Calculated properties

| formula | symmetry | system | functional | result |
|---|---|---|---|---|
| ordered PtSe1.8Te0.2 | P1, #1 | neutral Pt on the Se site (site 7 of 9), calculated in a cell of 30 atoms | HSE06 | mean density of states in a window of roughly ±0.4 eV centred on EF 0.107 states/eV per atom |
| Ta7Mo | Pmmm | - | PBEsol | mean density of states in a window of roughly ±0.4 eV centred on EF 1.149 states/eV per atom |
| intermetallic Sc3Co2Ga | P4/mmm, #123 | NSP calculation | WC | mean density of states in a window of roughly ±0.4 eV centred on EF 0.621 states/eV per atom |
| barium silver gallium germanide (Ba2AgGa4Ge3) | C222, #21 | substitutional Zn on the Ga site (site 1 of 3), 1/12 substitution | PBEsol | mean density of states in a window of roughly ±0.4 eV centred on EF 0.342 states/eV per atom |
| YZnIn2 | P4/mmm | - | HSE12s | mean density of states in a window of roughly ±0.4 eV centred on EF 0.306 states/eV per atom |
| scandium platinum zinc silicide (Sc3PtZn3Si2) | P31m, #157 | - | HSE06 | mean density of states in a window of roughly ±0.4 eV centred on EF 0.288 states/eV per atom |
| intermetallic TaPdPtNi | P4/nmm, #129 | 1/1 SL | WC | mean density of states in a window of roughly ±0.4 eV centred on EF 0.480 states/eV per atom |
| intermetallic Pd3PtNi6 | Pm, #6 | Pm-ordered, unlike-pair fraction 54% | HSE06 | mean density of states in a window of roughly ±0.4 eV centred on EF 0.287 states/eV per atom; spin polarization around the Fermi energy -22.85 %; largest on-site spin moment 1.319 μ_B |